Computed values

Task: estimate the r²SCAN result for Mg4In4Sn (I4/mmm).
Answer: imaginary part of the dielectric constant due to interband transitions at 0.5 eV 136, imaginary part of the dielectric constant due to interband transitions at 0.75 eV 73, imaginary part of the dielectric constant due to interband transitions at 1 eV 62, imaginary part of the dielectric constant due to interband transitions at 1.25 eV 55, imaginary part of the dielectric constant due to interband transitions at 1.5 eV 38 and imaginary part of the dielectric constant due to interband transitions at 2 eV 25